crystal; space group; system; method; remark; result
BaInAsO; #26; electrons as charge carriers; HSE06 + SOC; -; "maximum power factor divided by relaxation time at 300 K 2.9 ×10¹⁰ W/(m K² s); maximum power factor divided by relaxation time at 600 K 8.4 ×10¹⁰ W/(m K² s); maximum power factor divided by relaxation time at 900 K 16 ×10¹⁰ W/(m K² s)"
Ba2(C3O3N3)(OCN); #2; electrons as charge carriers; r2SCAN + SOC; -; "maximum power factor divided by relaxation time at 300 K 8.8 ×10¹⁰ W/(m K² s); maximum power factor divided by relaxation time at 600 K 13 ×10¹⁰ W/(m K² s); maximum power factor divided by relaxation time at 900 K 14 ×10¹⁰ W/(m K² s)"
Al2TeS2; #109; mobile holes (h⁺); HSE06 + SOC; -; "maximum power factor divided by relaxation time at 300 K 14 ×10¹⁰ W/(m K² s); maximum power factor divided by relaxation time at 600 K 18 ×10¹⁰ W/(m K² s); maximum power factor divided by relaxation time at 900 K 20 ×10¹⁰ W/(m K² s)"
NdTe2; #129; electrons as charge carriers; r2SCAN + SOC; The undoped crystal's own electrons and holes change the coefficient by 10 μV/K or more up to 10²⁰ per cm³ at 300 K, up to 10²¹ at 600 K and up to 10²¹ at 900 K, and the second set's often at heavier doping and lower temperature too. Those values, of which some even have their sign reversed, hang on the overlap, and on giving electrons and holes the same relaxation time. r2SCAN can close a real gap; maximum power factor divided by relaxation time at 300 K 0.013 ×10¹⁰ W/(m K² s)
SrZrV2O8; #164; electrons as charge carriers; r2SCAN + SOC; -; "maximum power factor divided by relaxation time at 300 K 10 ×10¹⁰ W/(m K² s); maximum power factor divided by relaxation time at 600 K 25 ×10¹⁰ W/(m K² s); maximum power factor divided by relaxation time at 900 K 34 ×10¹⁰ W/(m K² s)"
TaN; #109; mobile holes (h⁺); r2SCAN + SOC; The undoped crystal's own electrons and holes change the coefficient by 10 μV/K or more up to 10¹⁸ per cm³ at 600 K and up to 10¹⁹ at 900 K, and the second set's often at heavier doping and lower temperature too. Those values hang on the gap, and on giving electrons and holes the same relaxation time. r2SCAN usually makes a gap too narrow. HSE06 gives these bands a gap of 0.75 eV; "(PF/τ)_max (300 K, abs(S) ≥ 100 μV/K) 3.4 ×10¹⁰ W/(m K² s); (PF/τ)_max (600 K, abs(S) ≥ 100 μV/K) 12 ×10¹⁰ W/(m K² s)"
InSe; I4/mmm; electrons; HSE06 + SOC; -; "maximum power factor divided by relaxation time at 300 K 12 ×10¹⁰ W/(m K² s); maximum power factor divided by relaxation time at 600 K 32 ×10¹⁰ W/(m K² s); maximum power factor divided by relaxation time at 900 K 53 ×10¹⁰ W/(m K² s)"
SrGeTeO6; #149; electrons as charge carriers; r2SCAN + SOC; -; "maximum power factor divided by relaxation time at 300 K 2.9 ×10¹⁰ W/(m K² s); maximum power factor divided by relaxation time at 600 K 7.8 ×10¹⁰ W/(m K² s); maximum power factor divided by relaxation time at 900 K 14 ×10¹⁰ W/(m K² s)"
InNbO4; #13; mobile holes (h⁺); r2SCAN + SOC; -; "maximum power factor divided by relaxation time at 300 K 21 ×10¹⁰ W/(m K² s); maximum power factor divided by relaxation time at 600 K 35 ×10¹⁰ W/(m K² s); maximum power factor divided by relaxation time at 900 K 38 ×10¹⁰ W/(m K² s)"
zinc-blende ZnS; F-43m; electrons; HSE06 + SOC; -; "maximum power factor divided by relaxation time at 300 K 1.8 ×10¹⁰ W/(m K² s); maximum power factor divided by relaxation time at 600 K 5.0 ×10¹⁰ W/(m K² s); maximum power factor divided by relaxation time at 900 K 9.0 ×10¹⁰ W/(m K² s)"
CsNbF6; #148; electrons as charge carriers; HSE06 + SOC; The electrons are so heavy that they may hop rather than move in bands, which the calculation assumes; "maximum power factor divided by relaxation time at 300 K 3.5 ×10¹⁰ W/(m K² s); maximum power factor divided by relaxation time at 600 K 2.0 ×10¹⁰ W/(m K² s); maximum power factor divided by relaxation time at 900 K 1.4 ×10¹⁰ W/(m K² s)"
CdGaON; #29; mobile holes (h⁺); HSE06 + SOC; -; "maximum power factor divided by relaxation time at 300 K 12 ×10¹⁰ W/(m K² s); maximum power factor divided by relaxation time at 600 K 27 ×10¹⁰ W/(m K² s); maximum power factor divided by relaxation time at 900 K 39 ×10¹⁰ W/(m K² s)"
ZnInGaTeS3; P1; electrons; r2SCAN + SOC; -; "maximum power factor divided by relaxation time at 300 K 2.3 ×10¹⁰ W/(m K² s); maximum power factor divided by relaxation time at 600 K 9.1 ×10¹⁰ W/(m K² s); maximum power factor divided by relaxation time at 900 K 20 ×10¹⁰ W/(m K² s)"
ZnInGaO4; Cmcm; holes; HSE06 + SOC; -; "maximum power factor divided by relaxation time at 300 K 22 ×10¹⁰ W/(m K² s); maximum power factor divided by relaxation time at 600 K 46 ×10¹⁰ W/(m K² s); maximum power factor divided by relaxation time at 900 K 60 ×10¹⁰ W/(m K² s)"
KSb2(PO4)(SO4)2; #2; electrons as charge carriers; HSE06 + SOC; -; "maximum power factor divided by relaxation time at 300 K 7.3 ×10¹⁰ W/(m K² s); maximum power factor divided by relaxation time at 600 K 14 ×10¹⁰ W/(m K² s); maximum power factor divided by relaxation time at 900 K 17 ×10¹⁰ W/(m K² s)"
Ca3WO6; R-3; electrons; r2SCAN + SOC; -; "maximum power factor divided by relaxation time at 300 K 10 ×10¹⁰ W/(m K² s); maximum power factor divided by relaxation time at 600 K 11 ×10¹⁰ W/(m K² s); maximum power factor divided by relaxation time at 900 K 9.7 ×10¹⁰ W/(m K² s)"
LiHC2O2; P-1; holes; r2SCAN + SOC; -; "maximum power factor divided by relaxation time at 300 K 18 ×10¹⁰ W/(m K² s); maximum power factor divided by relaxation time at 600 K 24 ×10¹⁰ W/(m K² s); maximum power factor divided by relaxation time at 900 K 25 ×10¹⁰ W/(m K² s)"
Ca2Ge7O16; #117; mobile holes (h⁺); HSE06 + SOC; The holes are so heavy that they may hop rather than move in bands, which the calculation assumes; "maximum power factor divided by relaxation time at 300 K 6.2 ×10¹⁰ W/(m K² s); maximum power factor divided by relaxation time at 600 K 9.9 ×10¹⁰ W/(m K² s); maximum power factor divided by relaxation time at 900 K 11 ×10¹⁰ W/(m K² s)"
LiOH·H2O; #12; mobile holes (h⁺); HSE06 + SOC; -; "maximum power factor divided by relaxation time at 300 K 24 ×10¹⁰ W/(m K² s); maximum power factor divided by relaxation time at 600 K 35 ×10¹⁰ W/(m K² s); maximum power factor divided by relaxation time at 900 K 38 ×10¹⁰ W/(m K² s)"
Ca2MgMoO6; #14; mobile holes (h⁺); HSE06 + SOC; The holes are so heavy that they may hop rather than move in bands, which the calculation assumes; "maximum power factor divided by relaxation time at 300 K 10 ×10¹⁰ W/(m K² s); maximum power factor divided by relaxation time at 600 K 14 ×10¹⁰ W/(m K² s); maximum power factor divided by relaxation time at 900 K 17 ×10¹⁰ W/(m K² s)"
CaV2O6; #12; electrons as charge carriers; HSE06 + SOC; -; "maximum power factor divided by relaxation time at 300 K 37 ×10¹⁰ W/(m K² s); maximum power factor divided by relaxation time at 600 K 47 ×10¹⁰ W/(m K² s); maximum power factor divided by relaxation time at 900 K 43 ×10¹⁰ W/(m K² s)"
ZnInAsTe; #160; mobile holes (h⁺); HSE06 + SOC; -; "maximum power factor divided by relaxation time at 300 K 5.5 ×10¹⁰ W/(m K² s); maximum power factor divided by relaxation time at 600 K 17 ×10¹⁰ W/(m K² s); maximum power factor divided by relaxation time at 900 K 36 ×10¹⁰ W/(m K² s)"
ordered Sn0.25Ge0.5Si0.25; #122; electrons as charge carriers; HSE06 + SOC; -; "maximum power factor divided by relaxation time at 300 K 22 ×10¹⁰ W/(m K² s); maximum power factor divided by relaxation time at 600 K 71 ×10¹⁰ W/(m K² s); maximum power factor divided by relaxation time at 900 K 130 ×10¹⁰ W/(m K² s)"
In2S5; Cc; electrons; HSE06 + SOC; -; "maximum power factor divided by relaxation time at 300 K 2.3 ×10¹⁰ W/(m K² s); maximum power factor divided by relaxation time at 600 K 6.1 ×10¹⁰ W/(m K² s); maximum power factor divided by relaxation time at 900 K 11 ×10¹⁰ W/(m K² s)"